TaGa [Pnma] by r2SCAN => formation energy per atom -0.25 eV per atom
AlY2 [Pnma], (101) surface, terminated by Al over Y and 2 Y by r2SCAN => workfunction 3.41 eV
Rh2CuV [Fm-3m] by r2SCAN => formation energy per atom -0.33 eV per atom
Cd3Te2Se [Cc], Se self-interstitial (Se_i), under the most favorable growth conditions for the defect by r2SCAN+rVV10 with HSE06 band edges => formation energy (charge +2, Fermi level at VBM) 1.50 eV, formation energy (charge +1, Fermi level at VBM) 1.53 eV, formation energy (charge 0, Fermi level at VBM) 1.82 eV, formation energy (charge -1, Fermi level at VBM) 4.00 eV, formation energy (charge -2, Fermi level at VBM) 5.55 eV
TiAl-ended Ti3AlN(001)–Cr(110) interface by r2SCAN+rVV10 => work of separation W_sep 3.53 J/m², metal–substrate work of adhesion Wa (not exceeding 2σ_metal) 3.53 J/m², θc 83 °, equilibrium interface separation deq 2.27 Å
Cs2Ti5O11 (cesium pentatitanate) [C2/m], gap: own, wavelength: 589, thickness: 500 by r2SCAN with independent particles and r2SCANh's gap, at 589 nm => index of refraction at λ = 589 nm (if hν is below the direct bandgap) 2.08, birefringence Δn at 589 nm for a photon energy below the direct gap 0.112
hcp nickel [P63/mmc] by PBEsol => DOS within ~0.2 eV of EF 1.995 states/eV per atom, spin polarization around the Fermi energy -83.26 %, maximum atom-resolved spin moment 0.624 Bohr magnetons; vs expt.: Ni (fcc, Fm-3m): ordered moment 0.6 μB (for Ni, 0 K, neutron diffraction)
PbRaBr4 [P4/mmm] by r2SCAN+rVV10 => mean Bader charge on radium atoms 1.60 e, mean Bader charge on lead atoms 1.28 e, mean Bader charge on bromine atoms -0.72 e
orthorhombic silver gallium disulfide by r2SCAN => elastic tensor component C44 21.0 GPa, elastic tensor component C55 17.5 GPa, elastic tensor component C66 19.1 GPa
K2Na4BiSb [P-6m2] by r2SCAN+rVV10 shifted to the HSE06 gap => n(E ⊥ c) at 589 nm 3.19, n (E ∥ c, λ = 589 nm) 5.07
GaCoIr2 [Fm-3m] by r2SCAN => net magnetic moment μ 0.65 Bohr magnetons per atom
a-Zr–Si–O (16.7 at.% Zr, 16.7 at.% Si and 66.7 at.% O), Hf on the Zr site (HfZr), avg. over sites by r2SCAN (remark: the same calculation in HSE06 failed its lab check; a learned potential made the glass) => E(+/0) - E_VBM 0.03 eV, acceptor ionization energy (0/−) 4.20 eV